PBEsol gives SrNbF6 in Fm-3m (-2.4% uniaxial strain along [110]) a computed band gap of 0.00 eV.

r²SCAN gives orthorhombic Ba2CdBi2 in Cmc2_1 a computed band gap of 0.33 eV.

LAK predicts that the hexagonal SrAuP(11-20) surface in P6_3/mmc (8.6 Å thick) has a computed band gap of 0.66 eV.

r2SCAN+rVV10 gives monoclinic KZrPS5 in C2/m a computed band gap of 2.07 eV.

HSE06 gives trigonal BaSr2MgSi2O8 in P-3m1 (at the lattice parameters of BaCa2MgSi2O8) a computed band gap of 7.05 eV.

r²SCAN predicts that low-temperature phase MnBi in P63/mmc has a computed band gap of 0.00 eV. Experiment gives it a band gap of 0 eV (low-temperature phase, NiAs type, metallic, no gap).

GW (G0W0 from r2SCAN) predicts that orthorhombic Mg5Se3Te2 in Imm2 has a computed band gap of 3.52 eV.

r²SCAN gives monoclinic Bi3MnS6 in P2_1/m a computed band gap of 0.63 eV.

LDA (VWN) predicts that the trigonal SrCa2O3(10-10) surface in P-3m1 (12.0 Å thick) has a computed band gap of 0.58 eV.

r²SCAN gives La2NiAu in Pmn21 a computed band gap of 0.00 eV.

HISS predicts that CsTlCaBrI3 in Imm2 has a computed band gap of 4.52 eV.

evGW0 predicts that trigonal Ca2Ga2Se2S3 in P-3m1 has a computed band gap of 2.73 eV.

GW (G0W0 from PBEsol) gives orthorhombic SiCl2F3I in Cmce a computed band gap of 4.93 eV.

HSE06 gives orthorhombic CaRu2O6 in Pnma a computed band gap of 1.43 eV.

r²SCAN gives trigonal MgPt2O6 in P-31m a computed band gap of 0.00 eV.

GW (G0W0 from r2SCAN) predicts that PbGa2O4 in Ama2 has a computed band gap of 5.60 eV.